formula & symmetry & functional & result \\
\hline
In4Sb3P & P-43m & LDA & unit-cell volume 251.7 Å³; number of formula units Z 1 \\
CdSe₂ & P4̄2₁m & r2SCAN+rVV10 & volume of the unit cell (6 atoms) 152.8 Å³; volume per atom 25.46 Å³ \\
GaRuSr & P4/nmm & r2SCAN & unit cell volume 142.6 Å³; number of atoms in the cell 6 \\
PrKTe₄ & P4/nbm & PBEsol & cell volume V (Z = 2) 407.3 Å³ \\
AlGaCl₄ & Pnna & r2SCAN+rVV10 & unit cell volume 627.8 Å³; number of atoms in the cell 24 \\
rock-salt AlP & Fm-3m & LAK & cell volume 127.7 Å³; number of atoms in the cell 8 \\
Zn₄B₆O₁₃ & I4̄3m & r2SCAN & unit cell volume 415.4 Å³; number of atoms in the cell 46; volume per atom 9.030 Å³ \\
Ag₂Au₃Co₃ & Pm & PBEsol & unit cell volume (8 atoms) 118.2 Å³ \\